InWN3 [Pmc2_1, #26] (+3% biaxial strain in the (001) plane) was studied in GGA-PBEsol, where its unit cell dimension b equals 6.258 Å, its length of lattice vector c equals 5.510 Å, its D_calc equals 8.924 g/cm³, its mean NN distance equals 1.944 Å, its minimum first-shell coordination distance d_min of N equals 1.809 Å and its maximum distance from N to its first-shell neighbors equals 1.993 Å.